ZrZn5 (space group Cmmm) / DFT-r2SCAN / Im ε_inter at ħω = 0.5 eV: 36 / Im ε_inter at ħω = 0.75 eV: 29 / Im ε_inter at ħω = 1 eV: 29 / Im ε_inter at ħω = 1.25 eV: 27 / Im ε_inter at ħω = 1.5 eV: 24 / Im ε_inter at ħω = 2 eV: 17
Ag4 S5 Se1 Te2 (space group Amm2, No. 38) / r2SCAN+rVV10 / Im ε_inter at ħω = 0.5 eV: 6.5 / Im ε_inter at ħω = 0.75 eV: 2.7 / Im ε_inter at ħω = 1 eV: 2.2 / Im ε_inter at ħω = 1.25 eV: 6.7 / Im ε_inter at ħω = 1.5 eV: 9.9 / Im ε_inter at ħω = 2 eV: 9.3
B2 Ru1 Ti2 (space group P4/mbm, No. 127) / DFT-r2SCAN / Im ε_inter at ħω = 3 eV: 23 / Im ε_inter at ħω = 5 eV: 12
La1 Ni2 Pt1 (space group R-3m, No. 166) / DFT-r2SCAN / Im ε_inter at ħω = 3 eV: 13 / Im ε_inter at ħω = 5 eV: 7.4
B2 Ir5 Sc2 Ta1 (space group P4/mbm, No. 127) / DFT-r2SCAN / Im ε_inter at ħω = 3 eV: 22 / Im ε_inter at ħω = 5 eV: 13
La3PTe2 (space group P-3m1) / r2SCAN+rVV10 / Im ε_inter at ħω = 3 eV: 5.1 / Im ε_inter at ħω = 5 eV: 8.8
Cr2 Ti1 W1 (space group Fm-3m, No. 225) / DFT-r2SCAN / Im ε_inter at ħω = 3 eV: 30 / Im ε_inter at ħω = 5 eV: 15
Nb1 Pd1 Se5 (space group Cmcm, No. 63) / r2SCAN+rVV10 / Im ε_inter at ħω = 0.5 eV: 30 / Im ε_inter at ħω = 0.75 eV: 27 / Im ε_inter at ħω = 1 eV: 23 / Im ε_inter at ħω = 1.25 eV: 19 / Im ε_inter at ħω = 1.5 eV: 15 / Im ε_inter at ħω = 2 eV: 14
Au1 In2 Nb1 (space group P4/mmm, No. 123) / DFT-r2SCAN / Im ε_inter at ħω = 3 eV: 15 / Im ε_inter at ħω = 5 eV: 12
B1 P4 Rh10 (space group R-3m, No. 166) / DFT-r2SCAN / Im ε_inter at ħω = 0.5 eV: 91 / Im ε_inter at ħω = 0.75 eV: 48 / Im ε_inter at ħω = 1 eV: 30 / Im ε_inter at ħω = 1.25 eV: 19 / Im ε_inter at ħω = 1.5 eV: 13 / Im ε_inter at ħω = 2 eV: 12
F1 La4 P3 (space group Cmmm, No. 65) / r2SCAN+rVV10 / Im ε_inter at ħω = 3 eV: 5.6 / Im ε_inter at ħω = 5 eV: 6.2
Ni4GaAl3 (space group R3) / DFT-r2SCAN / Im ε_inter at ħω = 0.5 eV: 25 / Im ε_inter at ħω = 0.75 eV: 56 / Im ε_inter at ħω = 1 eV: 39 / Im ε_inter at ħω = 1.25 eV: 33 / Im ε_inter at ħω = 1.5 eV: 26 / Im ε_inter at ħω = 2 eV: 15
Ca5Ag4Sn (space group P4/mmm) / DFT-r2SCAN / Im ε_inter at ħω = 0.5 eV: 53 / Im ε_inter at ħω = 0.75 eV: 18 / Im ε_inter at ħω = 1 eV: 15 / Im ε_inter at ħω = 1.25 eV: 14 / Im ε_inter at ħω = 1.5 eV: 9.9 / Im ε_inter at ħω = 2 eV: 6.0
Co4 Hf1 Ni1 (space group F-43m, No. 216) / DFT-r2SCAN / Im ε_inter at ħω = 0.5 eV: 84 / Im ε_inter at ħω = 0.75 eV: 62 / Im ε_inter at ħω = 1 eV: 73 / Im ε_inter at ħω = 1.25 eV: 45 / Im ε_inter at ħω = 1.5 eV: 29 / Im ε_inter at ħω = 2 eV: 23
Bi2 Hf6 Nb1 (space group P-62m, No. 189) / DFT-r2SCAN / Im ε_inter at ħω = 0.5 eV: 62 / Im ε_inter at ħω = 0.75 eV: 48 / Im ε_inter at ħω = 1 eV: 41 / Im ε_inter at ħω = 1.25 eV: 32 / Im ε_inter at ħω = 1.5 eV: 23 / Im ε_inter at ħω = 2 eV: 25
Bi2 Hg1 (space group C2/c, No. 15) / r2SCAN+rVV10 / Im ε_inter at ħω = 0.5 eV: 87 / Im ε_inter at ħω = 0.75 eV: 33 / Im ε_inter at ħω = 1 eV: 20 / Im ε_inter at ħω = 1.25 eV: 11 / Im ε_inter at ħω = 1.5 eV: 17 / Im ε_inter at ħω = 2 eV: 8.5